Computed values

PBEsol predicts that tetragonal GaSc<sub>2</sub>N<sub>3</sub> (space group I4/mmm) has a unit cell volume of 128.5 Å³, a number of atoms in the cell of 12 and a volume per atom of 10.71 Å³.
r2SCAN gives zircon-type ScPO4 (space group I41/amd) a unit cell volume (Z = 4) of 251.8 Å³ and a volume per atom of 10.49 Å³.
Stillinger-Weber (force field) gives trigonal Cd<sub>4</sub>SeTe<sub>3</sub> (space group P3m1) a volume of the conventional unit cell of 258.6 Å³ and a number of formula units Z of 1.
SevenNet-l3i5 (machine-learned potential) gives tetragonal NiTi<sub>2</sub>Si (space group P4/mmm) a unit cell volume (Z = 1) of 55.18 Å³.
r2SCAN+rVV10 gives orthorhombic ReNa<sub>2</sub>P<sub>2</sub> (space group Ibam) a conventional cell volume of 433.0 Å³ and a number of formula units Z of 4.
r2SCAN gives monoclinic W<sub>2</sub>RuN<sub>3</sub> (space group Cm) a cell volume (Z = 2) of 127.8 Å³.
r2SCAN+rVV10 gives Sr2CaWO6 (space group P21/c) a conventional cell volume (Z = 2) of 274.4 Å³.
LDA predicts that cubic Ga<sub>2</sub>IrLi (space group Fm-3m) has a unit cell volume of 212.6 Å³, a number of atoms in the cell of 16 and a volume per atom of 13.29 Å³.